Q: What does r²SCAN give for A15 PtV3?
A: The magnetic moment is 0.00 μB/atom.

Q: What does r²SCAN give for GaNi4Pu2Si3 [#115]?
A: The N(E_F) with SOC is 0.89 per eV per atom.

Q: What does r²SCAN give for LaPdAg4 [F-43m]?
A: The plasma frequency is 4.15 eV, the rms Fermi velocity ⟨v_F²⟩^(1/2) is 4.32 ×10⁵ m/s and the ρ_0λ product is 14.6 ×10⁻¹⁶ Ω m².

Task: estimate the r²SCAN result for CsS2O4 [P21/c].
Answer: bulk modulus B_0 13 GPa

Task: estimate the r2SCAN with HSE06 band edges result for a barium substitutional on potassium in YNa2KSi6O15 [#74] (at the defect's most favorable μ limit) (remark: further charges may be stable).
Answer: charge-state +1 formation energy (E_F at the VB maximum) -4.44 eV and charge-state -1 formation energy (E_F at the VB maximum) 8.64 eV

Q: What does r²SCAN give for Pb2TmSbO6 [C2/c]?
A: The Pb 6s electron count per atom (filled states) is 1.8, the barycentre of the filled part of the Pb 6s band referenced to the valence band edge E_v is -5.48 eV, the Pb 6p electron count per atom (filled states) is 0.9, the barycentre of the filled part of the Pb 6p band referenced to the valence band edge E_v is -2.82 eV, the Tm 5d electron count per atom (filled states) is 1.3 and the barycentre of the filled part of the Tm 5d band referenced to the valence band edge E_v is -3.53 eV.

Task: estimate the r²SCAN result for MnW8 [#139].
Answer: color coordinate L* 79, redness (a*) 3, b* 1 and chroma in the CIE L*a*b* colour space 3

Task: estimate the r²SCAN result for koutekite (Cu5As2).
Answer: nearest-neighbour bond length d(Cu–As) 2.47 angstrom

Q: What does GGA-PBEsol give for the (211) face of InZnTi2 [#123]?
A: The E_vac − E_F is 4.14 eV.

Q: What does r2SCAN+U give for Mo2InFeMg2O8 [#44]?
A: The magnetic moment is 0.00 μB/atom.

Q: What does DD-RSH-CAM give for Ti on Li's site in ferroelectric LiNbO3 [R3c] (remark: further charges may be stable)?
A: The emission linewidth at room temperature for hole capture by the +2 charge state is 0.77 eV.

Q: What does r²SCAN give for alpha-IrV [#65]?
A: The plasma frequency is 3.30 eV, the rms Fermi velocity ⟨v_F²⟩^(1/2) is 3.79 ×10⁵ m/s, the ρ_0λ product is 18.6 ×10⁻¹⁶ Ω m², the lowest free-carrier plasma energy is 2.73 eV, the largest principal value of ω_p is 3.96 eV and the product of bulk resistivity and mean free path (ρ_0λ) along the optimal axis is 12.9 ×10⁻¹⁶ Ω m².

Task: estimate the r2SCAN+rVV10 result for Ba6As2PTe [#14].
Answer: ΔE_f -1.31 eV atom⁻¹

Q: What does r²SCAN give for Ga3NiTa2 [#194]?
A: The magnitude of the Ni quadrupole coupling constant is 6.10 MHz, the maximum nickel nuclear quadrupole resonance (NQR) frequency is 3.05 MHz, the EFG tensor eigenvalue V_zz for Ga is -5.50 ×10²¹ V/m², the η of the EFG at Ga is 0.71, the magnitude of the Ga quadrupole coupling constant is 22.7 MHz and the maximum gallium nuclear quadrupole resonance (NQR) frequency is 12.3 MHz.

Q: What does PET-OMat-S (machine-learned potential) give for Y4AlGaSn4 [Pmmn] (2 + 2 superlattice)?
A: The bulk modulus B_0 is 63 GPa.

Task: estimate the Boltzmann equation in the hybrid HSE06 result for BeSiP2 [#122].
Answer: HSE06 BTE fraction of phonon thermal conductivity arising from intermode tunneling at room temperature 0.39 %, max/min LTC anisotropy at room temperature (DFT-HSE06 + BTE) 1.05, HSE06 Boltzmann-transport lattice thermal conductivity κ_l along the poorest-conducting direction at room temperature 136.34 W/mK, mode-averaged phonon linewidth normalized by frequency at room temperature with the HSE06 hybrid functional 0.2 % and Tr(κ_ph)/3 at room temperature at the HSE06 level 138.65 W/mK

Task: estimate the r2SCAN + spin-orbit coupling result for hole carriers in NbYSrBaO6 [#2].
Answer: (S²σ/τ)_max at room temperature 24 ×10¹⁰ W/(m K² s), (S²σ/τ)_max at T = 600 K 30 ×10¹⁰ W/(m K² s) and (S²σ/τ)_max at T = 900 K 33 ×10¹⁰ W/(m K² s)

Task: estimate the r²SCAN result for Au2La6CN [#14].
Answer: resistivity–mean free path product along the worst axis 27.1 ×10⁻¹⁶ Ω m²

Task: estimate the r²SCAN result for BaAu2ZnSn [I-4m2].
Answer: Ba 5p electron count per atom (filled states) 6.0, barycentre of the filled part of the Ba 5p band referenced to the Fermi energy -13.73 eV, Au 5d electron count per atom (filled states) 9.7, barycentre of the filled part of the Au 5d band referenced to the Fermi energy -4.77 eV, Zn 3d electron count per atom (filled states) 10 and barycentre of the filled part of the Zn 3d band referenced to the Fermi energy -7.53 eV

Q: What does r²SCAN give for Au3AgLa3 [#44]?
A: The volume-normalized absorption cross section of a small nanosphere in water (400–700 nm) is 30 μm²/μm³ and the volume-normalized absorption cross section of a small nanosphere in water (700–1350 nm) is 5.5 μm²/μm³.

Task: estimate the r2SCAN+rVV10 result for a film of SrSn(111) on neodymium antimonide (100).
Answer: ideal work of separation 0.83 J/m², closest atomic contact across the interface 3.00 angstrom and contact potential -0.50 eV

Q: What does r2SCAN + spin-orbit coupling give for hole carriers in CdRbBr3 [#62]?
A: The thermopower at room temperature for a doping level of 1e+18 cm⁻³ is 703 μV K⁻¹, the thermopower at room temperature for a doping level of 1e+19 cm⁻³ is 505 μV K⁻¹, the thermopower at room temperature for a doping level of 1e+20 cm⁻³ is 310 μV K⁻¹ and the thermopower at room temperature for a doping level of 1e+21 cm⁻³ is 131 μV K⁻¹.

Q: What does HSE06 + spin-orbit coupling give for hole carriers in Al4ZnAs4Se [#160]?
A: The thermopower at room temperature for a doping level of 1e+18 cm⁻³ is 432 μV K⁻¹, the thermopower at room temperature for a doping level of 1e+19 cm⁻³ is 240 μV K⁻¹, the thermopower at room temperature for a doping level of 1e+20 cm⁻³ is 97 μV K⁻¹ and the thermopower at room temperature for a doping level of 1e+21 cm⁻³ is 39 μV K⁻¹.

Task: estimate the r²SCAN result for CaH4P2O8 [P-1].
Answer: C11 101 GPa, C12 31.8 GPa, C13 46.2 GPa, C22 71.4 GPa, C23 34.4 GPa and C33 89.4 GPa